Simulation summary

compound & symmetry & functional & result \\
\hline
iridium & - & DFT-PBE & unit cell volume (4 atoms) 58.11 Å³ \\
AgAuCuIn & Pmm2 & DFT-PBEsol & unit cell volume 132.8 Å³; number of atoms in the cell 8; volume per atom 16.60 Å³ \\
Al₂TaTi & P4/mmm & DFT-r2SCAN & unit cell volume 64.80 Å³; number of formula units Z 1 \\
AgAl₂BaSi & Imm2 & DFT-PBEsol & unit cell volume 215.5 Å³; number of formula units Z 2 \\
CaOCl & C2/m & HSE06+D3 & unit cell volume 238.4 Å³; number of atoms in the cell 12 \\
Ge₂SrTe₃ & Immm & PET-OMat-S (machine-learned potential) & unit cell volume 375.4 Å³; number of formula units Z 2; volume per atom 31.29 Å³ \\
lithium scandium tetrafluoride & Cccm & DFT-r2SCAN & unit cell volume 366.7 Å³; number of atoms in the cell 24 \\
MgGa2HfO6 & R3 & DFT-r2SCAN & unit cell volume (hexagonal axes) 314.4 Å³; number of formula units Z 3 \\
O₈SiSn₃ & Pmmm & DFT-PBE & unit cell volume 137.9 Å³; number of formula units Z 1; volume per atom 11.49 Å³ \\
LaPPd & P6₃/mmc & DFT-PBEsol & unit cell volume 122.4 Å³; number of atoms in the cell 6 \\
Ag₃As₄CsHg₂Se₁₀SnTe₂ & C2 & r2SCAN+rVV10 & unit cell volume (Z = 2) 1340 Å³ \\
TiSi3O8 & P2/m & DFT-r2SCAN & unit cell volume (12 atoms) 101.3 Å³ \\
zirconium silicate & C2 & SevenNet-0 (machine-learned potential) & unit cell volume 576.7 Å³; number of formula units Z 4 \\
Ag₃CuSr₄Zn₂ & Cm & DFT (LDA) & unit cell volume 480.7 Å³; number of atoms in the cell 20; volume per atom 24.03 Å³ \\
betaII-lithium orthovanadate & - & DFT-r2SCAN & unit cell volume 168.6 Å³; number of atoms in the cell 16 \\
AsKMn₄Sb₂ & P4/mmm & DFT-PBE & unit cell volume (Z = 1) 187.4 Å³; volume per atom 23.43 Å³ \\
stishovite (SiO2) & P42/mnm & SevenNet-l3i5 (machine-learned potential) & unit cell volume 48.25 Å³; number of formula units Z 2; volume per atom 8.042 Å³ \\
Al₂Ta₃Zr & Fmm2 & DFT-HSE06 & unit cell volume (24 atoms) 428.0 Å³; volume per atom 17.84 Å³ \\
Re5NiOs4 & Pmma & DFT-r2SCAN & unit cell volume (20 atoms) 279.6 Å³ \\
GeInSe₃ & R-3 & r2SCAN+rVV10 & unit cell volume (hexagonal axes, Z = 6) 765.6 Å³; volume per atom 25.52 Å³ \\
zinc selenide & I-43m & DFT (LDA) & unit cell volume 444.2 Å³; number of formula units Z 8 \\
O₆SnSr₂Ti & P4/mmm & MACE-MPA-0 (machine-learned potential) & unit cell volume 130.4 Å³; number of formula units Z 1; volume per atom 13.04 Å³ \\
Ge₂Mg₅OSr & Cm & DFT-PBEsol & unit cell volume 355.2 Å³; number of formula units Z 2 \\
TiTaO3 & P-1 & r2SCAN+U & unit cell volume (30 atoms) 349.5 Å³; volume per atom 11.65 Å³ \\